Computed values

Formula  Space group  Functional  Remark  Result
HfCoNiSi2  I-4m2  MACE-MPA-0 (machine-learned potential)  -  volume of the unit cell (Z = 2) 135.6 Å³
RhSbS3  P21/m  r²SCAN+rVV10  -  volume of the unit cell 206.0 Å³; number of atoms in the cell 10
Li$_4$CuZnSi$_2$  I$\bar{4}$2d  DFT (r2SCAN)  -  volume of the unit cell (32 atoms) 409.9 Å³; volume per atom 12.81 Å³
Mg$_2$Ti$_4$O$_9$  P$\bar{3}$c1  DFT (r2SCAN)  -  volume of the unit cell (Z = 2) 306.9 Å³
Li8SnSi  C2/m  DFT (r2SCAN)  -  volume of the unit cell 667.2 Å³; number of atoms in the cell 40; volume per atom 16.68 Å³
Ruddlesden–Popper Ba$_3$Zr$_2$O$_7$  -  DFT (r2SCAN)  -  volume of the unit cell 386.2 Å³; number of formula units Z 2
Ta$_2$Ge  I4/mcm  r²SCAN+rVV10  -  volume of the unit cell (12 atoms) 199.2 Å³
InSc$_2$AlN$_4$  P2/m  DFT (r2SCAN)  -  volume of the unit cell 88.18 Å³; number of formula units Z 1
MnFe$_3$Co$_3$Pt  P4mm  PET-OMat-S (machine-learned potential)  not the ground state  volume of the unit cell 97.59 Å³; number of atoms in the cell 8; volume per atom 12.20 Å³
WCrO$_6$  P4/mmm  DFT-PBE  -  volume of the unit cell (Z = 1) 105.1 Å³; volume per atom 13.14 Å³
CsIBr2  R-3m  DFT (r2SCAN)  -  volume of the unit cell (hexagonal axes, Z = 3) 489.4 Å³
HfPdSi2  Pmc21  PET-OMat-S (machine-learned potential)  -  volume of the unit cell (8 atoms) 130.6 Å³
Sc4C2SbAs  P-6m2  vdW-DF3-opt2  -  volume of the unit cell (Z = 1) 135.2 Å³
ordered In$_{0.75}$Al$_{0.25}$N  Pm  DFT-PBE  -  volume of the unit cell 116.4 Å³; number of atoms in the cell 8; volume per atom 14.55 Å³
CuAuReCl6  R3  rev-vdW-DF2  -  volume of the unit cell (hexagonal axes) 602.3 Å³; number of formula units Z 3
BaRuRhP$_2$  I$\bar{4}$m2  DFT-PBEsol  -  volume of the unit cell (10 atoms) 193.0 Å³
Nb$_2$Mn$_4$Zn$_3$C$_3$  C2/c  DFT (r2SCAN)  -  volume of the unit cell 577.4 Å³; number of atoms in the cell 48
TaGe  Fdd2  HISS+SOC  -  volume of the unit cell 280.8 Å³; number of formula units Z 8
wurtzite zinc telluride  -  DFT-PBEsol  -  volume of the unit cell 111.8 Å³; number of formula units Z 2
1T-niobium ditelluride  -  optB86b-vdW  -  volume of the unit cell (Z = 1) 79.57 Å³
1T-molybdenum(IV) sulfide  P$\bar{3}$m1  DFT-PBEsol  -  volume of the unit cell (3 atoms) 52.29 Å³
copper monoselenide  F$\bar{4}$3m  DFT-PBEsol  -  volume of the unit cell 157.5 Å³; number of formula units Z 4; volume per atom 19.69 Å³
CuAlSi2N4  Pc  DFT (r2SCAN)  -  volume of the unit cell (Z = 2) 158.2 Å³
Cd2PCl  R3m  DFT-PBEsol  -  volume of the unit cell (hexagonal axes, Z = 3) 327.1 Å³